Calculated properties

## Co<sub>3</sub>(PO<sub>4</sub>)<sub>2</sub>·H<sub>2</sub>O in P2<sub>1</sub>/c, No. 14
r²SCAN+U results
energy above hull: 12 meV/atom
density: 3.58 g/cm³

## HgAg<sub>2</sub>SeBr<sub>2</sub> in Cmc2<sub>1</sub>, No. 36
r²SCAN+rVV10 results
energy above hull: 24 meV/atom
cohesive energy: 2.49 eV/atom
density: 6.85 g/cm³
formation energy with spin-orbit coupling: -0.359 eV/atom

## C18H26N6O10 in P-1
r²SCAN+rVV10 results
energy above hull: 198 meV/atom
cohesive energy: 4.70 eV/atom
density: 1.63 g/cm³

## Re<sub>2</sub>K<sub>4</sub>OCl<sub>10</sub> in I4/mmm, No. 139
r²SCAN+rVV10 results
energy above hull: 16 meV/atom
cohesive energy: 3.80 eV/atom
density: 3.51 g/cm³
formation energy with spin-orbit coupling: -1.694 eV/atom